First-principles data

Li2BaSiS4 in I-42m by DFT (PBEsol) → magnetic moment per formula unit 0.00 μB
ZnNiCd2F8 in Immm by DFT (PBE) (remark: another spin order may be lower) → total magnetic moment per formula unit 2.00 μB
NiCoMoO6 in P312 by r2SCAN+U → magnetic moment 3.00 μB per formula unit
FeCoNi in P3m1 by r2SCAN meta-GGA (remark: another spin order may be lower) → net moment 5.37 μB per formula unit
Co8Ge in I4/mmm by DFT (PBEsol) → total spin moment per formula unit 11.27 μB
defect chalcopyrite ZnGa2S4 by HSE06+D3 → total magnetic moment per formula unit 0.00 μB
LuMg2 in P4/nmm by r2SCAN meta-GGA (remark: the magnetic order is undecided) → total magnetic moment per formula unit 0.31 μB
ZrNiRhAl in F-43m by r2SCAN meta-GGA → net moment 0.00 μB per formula unit
ReB2 in P6/mmm by r2SCAN meta-GGA → total spin moment 0.00 μB per formula unit
triclinic CuWO4 in P-1 by HSE06 hybrid DFT (remark: other calculations of this phase find no net moment) → magnetic moment per formula unit 1.00 μB
Cu2FeAlO4 in P312 by r2SCAN meta-GGA (remark: doubtful; another spin order may be lower) → net moment 5.00 μB per formula unit
polarite (PdBi) by r2SCAN meta-GGA → net moment per formula unit 0.00 μB